r2SCAN+rVV10 with HSE06 band edges gives an interstitial Ru atom in 2H-molybdenum(IV) sulfide (remark: further charges may be stable) a transition level above valence band (+2/0) of 0.40 eV, a transition level below conduction band (+2/0) of 1.08 eV, a transition level above valence band (0/-1) of 0.81 eV, a transition level below conduction band (0/-1) of 0.67 eV, a transition level above valence band (-1/-2) of 1.21 eV and a transition level below conduction band (-1/-2) of 0.27 eV.
anisotropic Eliashberg theory in r2SCAN predicts that monoclinic Ba12Pd5Cu (C2/m) has a superconducting temperature by anisotropic Eliashberg theory in r2SCAN of 0.0 K.
r2SCAN meta-GGA gives triclinic Ce4Ga2O4S5 (P1) a states at the Fermi level of 0.75 per eV per atom.
r2SCAN meta-GGA gives trigonal Sr2La10Ga10HfSiO36 (P3) a net magnetic moment of 0.00 μB per atom.
r2SCAN meta-GGA predicts that hexagonal Mg3Ru3Ga2B (P-62m) has a unscreened plasma energy of free electrons of 3.04 eV, a least unscreened plasma energy over polarisations of 2.64 eV, a lowest plasmon of 18.83 eV, a sunlight absorbed by an opaque piece of 47 %, a daylight through a 10 nm film of 27 % and a width of hyperbolic range of 0.00 eV.
r2SCAN+rVV10 gives cubic Sm3Au3Bi4 (I-43d) a shear modulus of 40.5 GPa, a Young's modulus of 104 GPa, a Poisson ratio of 0.28, a density of 12 g/cm³, a hydrostatic bulk modulus of 80.4 GPa and a universal anisotropy index of 0.03.
GGA-PBEsol gives trigonal rubidium tellurite (P321) (biaxially strained by +1.5% in the (0001) plane, cell otherwise fixed) a lowest optical phonon at the zone centre (negative if imaginary) of 53.91 cm⁻¹.
HSE06 hybrid DFT predicts that tetragonal BiInSnO6 (P42nm) has a calculated band gap of 1.32 eV.
r2SCAN+SOC gives holes in Sr2Zn3(PO4)2(TeO3)2 (P21/c) (remark: The holes are so heavy that they may hop rather than move in bands, which the calculation assumes) a Seebeck coefficient at 900 K (doping 1e+18 per cm³) of 814 μV/K, a Seebeck coefficient at 900 K (doping 1e+19 per cm³) of 615 μV/K, a Seebeck coefficient at 900 K (doping 1e+20 per cm³) of 416 μV/K and a Seebeck coefficient at 900 K (doping 1e+21 per cm³) of 215 μV/K.
r2SCAN+SOC predicts that monoclinic Pb3(BO3)2 (C2/m) has a valence spin splitting of 0.00 meV, a valence spin splitting coefficient α of 0.00 eV Å, a conduction spin splitting of 0.00 meV and a conduction spin splitting coefficient α of 0.00 eV Å.
HSE06 hybrid DFT predicts that monoclinic BaSr2WO6 (P21/c) has a calculated band gap of 4.36 eV.
r2SCAN+SOC gives orthorhombic mercury(II) chromate (Cmcm) a undoped Seebeck coefficient (900 K) of -94 μV/K.
r2SCAN+rVV10 gives orthorhombic ordered LaTe0.2S0.8 (Immm) a mean Bader charge (La) of 1.55 e, a mean Bader charge (Te) of -1.45 e and a mean Bader charge (S) of -1.58 e.
r2SCAN meta-GGA gives monoclinic ordered GeSe0.2S0.8 (C2/m) a reflectance (450 nm) of 73 %, a reflectance (550 nm) of 63 %, a reflectance (633 nm) of 61 % and a reflectance (650 nm) of 61 %.
r2SCAN meta-GGA gives Fe2Rh3Pd (P4/mmm) a width of hyperbolic range of 0.00 eV and a mean interband ε2 from 800 to 2500 nm of 45.
Experiment gives NdGaO3 (perovskite, Pnma) a = 3.841 Å (pseudocubic lattice parameter, on the paper's own axes). Experiment gives unstrained NdGaO3 (perovskite, Pnma) a density of 7.561 g/cm³ (from unit-cell volume). GGA-PBEsol gives orthorhombic neodymium gallium oxide (Pnma) ((001)-plane biaxial strain: +1%) a lattice constant a of 5.564 Å, a lattice constant b of 7.742 Å, a lattice constant c of 5.355 Å, a density of 7.542 g/cm³, a mean distance to the nearest neighbour of 2.052 Å and a shortest distance from Nd to its first shell of neighbours of 2.336 Å.